* trigonal Hf4In3C2Cl2 (P-3m1, trigonal): r2SCAN+rVV10 magnetic moment per formula unit 0.00 μB
* cubic LaFe4Au3O12 (Im-3, cubic): r2SCAN+U total magnetic moment 0.00 μB/formula unit
* FeAg (P4/mmm): DFT (LDA) total spin moment per formula unit 2.83 μB
* cubic FeCuIr4Se8 (F-43m, cubic): DFT-PBEsol (remark: not the ground state) total spin moment 4.05 μB/formula unit